Formula & Symmetry & Case & Functional & Remark & Electron band mass [m_0] \\
\hline
Cs$_3$K$_2$CuSb$_2$ & R$\bar{3}$m, rhombohedral & - & r²SCAN+rVV10 & - & 0.41 \\
Li$_2$HPO$_4$ & Pmn2$_1$, orthorhombic & - & DFT (r2SCAN) & - & 0.57 \\
Cd$_3$Be$_2$S$_4$Se & R3m, rhombohedral & - & SG4 & - & 0.16 \\
Rb$_2$SrCdF$_6$ & Fm$\bar{3}$m, cubic & - & DFT (r2SCAN) & - & 0.53 \\
Ba2AgGaS4 & P21/c & - & r²SCAN+rVV10 & - & 0.52 \\
CuFe$_2$IO$_6$ & R3, rhombohedral & - & DFT (r2SCAN) & not the ground state; doubtful & 2.39 \\
ScAl$_2$F$_9$ & P$\bar{3}$m1, trigonal & - & AM05 & doubtful & 7.70 \\
Sr$_2$Cd$_2$As$_3$ & C2/m, monoclinic & - & DFT (r2SCAN) & - & 0.17 \\
orthorhombic GdMnO$_3$ & - & - & r²SCAN+U & - & 1.40 \\
Cs$_2$YPuSe$_4$ & P2/m, monoclinic & - & r²SCAN+rVV10 & - & 9.90 \\
Rb$_4$H$_2$BrCl & P2/m, monoclinic & - & r²SCAN+rVV10 & - & 0.50 \\
RbYCdCl$_6$ & P$\bar{3}$1c, trigonal & - & r²SCAN+rVV10 & - & 1.10 \\
CAl$_4$Cl$_6$O & R3m, rhombohedral & under 1 GPa pressure & r²SCAN+D3(BJ)-ATM & doubtful & 1.41 \\
C$_{18}$H$_{10}$Cl$_2$O$_2$S$_2$ & P$\bar{1}$, triclinic & [100] axis strained uniaxially by -3.6% & HSE06+D3(BJ) & doubtful & 7.03 \\
CaZn2As2 & P-3m1 & - & DFT (r2SCAN) & - & 0.19 \\
Ga$_2$AlP$_3$ & Cm, monoclinic & under 3 GPa pressure & DFT (PBEsol) & doubtful & 0.28 \\
Cs$_4$AcO$_4$ & C2/m, monoclinic & - & r²SCAN+rVV10 & - & 7.70 \\
GaVO$_3$ & Cmcm, orthorhombic & - & r²SCAN+U & - & 2.00 \\
Hg$_2$Ta$_2$F$_{11}$ & C2/c, monoclinic & - & DFT (r2SCAN) & - & 0.30 \\
CSe2 & P42/mnm & at 0.5 GPa & HSE06+D3 & doubtful & 1.13 \\
SnMg$_3$SeTe$_3$ & Pmm2, orthorhombic & - & rMGGAC & - & 0.50 \\
LaBiO$_3$ & R3c, rhombohedral & - & DFT (r2SCAN) & - & 1.20 \\
KB$_3$SeO$_7$ & P2$_1$/c, monoclinic & - & DFT (r2SCAN) & - & 8.10 \\
LiSr$_2$TcN$_4$ & P2$_1$/m, monoclinic & - & DFT (r2SCAN) & - & 0.86 \\